Simulation summary

Zr(IO3)4 [P4/n] by r2SCAN+rVV10 => ΔE_f -0.95 eV per atom
ThSi2 [P6/mmm] by r2SCAN => shear modulus 51 GPa, E-modulus 133 GPa
ZnInGaSe3S [P1] by r2SCAN+rVV10 => ΔE_f -0.77 eV per atom
NiRhCu6 [Amm2] by r2SCAN => absorption cross section per particle volume (C_abs/V) for a small sphere immersed in water, 400 to 700 nm 16 μm²/μm³, absorption cross section per particle volume (C_abs/V) for a small sphere immersed in water, 700 to 1350 nm 3.3 μm²/μm³